First-principles data

[r2SCAN] NiB in Cmcm (remark: without LO-TO splitting): highest Γ-point phonon frequency = 795 cm⁻¹
[r2SCAN] AgSrSCl in P4/nmm, tetragonal (remark: without LO-TO splitting): highest Γ-point phonon frequency = 272 cm⁻¹
[HSE06] VTaNb in Imma, orthorhombic, sheared by +3% between the [100] and [001] axes (remark: without LO-TO splitting): highest Γ-point phonon frequency = 317 cm⁻¹
[r²SCAN+rVV10] ZrGa2F6 in C2/m, monoclinic (remark: has imaginary modes; without LO-TO splitting): highest Γ-point phonon frequency = 597 cm⁻¹
[r2SCAN] double perovskite YSr2SbO6 (remark: without LO-TO splitting): highest Γ-point phonon frequency = 743 cm⁻¹
[r2SCAN] NaO3 in Imm2, orthorhombic (remark: without LO-TO splitting): highest Γ-point phonon frequency = 1101 cm⁻¹
[r²SCAN+rVV10] Cd4Te3Se in R3m, rhombohedral (remark: without LO-TO splitting): highest Γ-point phonon frequency = 186 cm⁻¹
[r2SCAN] Sc2S2Te in Immm (remark: without LO-TO splitting): highest Γ-point phonon frequency = 330 cm⁻¹
[PBEsol] GeC in R-3m (remark: without LO-TO splitting): highest Γ-point phonon frequency = 951 cm⁻¹
[rVV10] Bi2S3 in R-3m (remark: without LO-TO splitting): highest Γ-point phonon frequency = 254 cm⁻¹
[r²SCAN+D3(BJ)] BiN2F5 in Immm, orthorhombic, sheared by +3.6% between the [010] and [100] axes (remark: doubtful: the differences between the cells may be largely numerical noise or rounding; without LO-TO splitting): highest Γ-point phonon frequency = 2417 cm⁻¹
[r²SCANh] GaGeO3 in P-31m, trigonal (remark: without LO-TO splitting): highest Γ-point phonon frequency = 818 cm⁻¹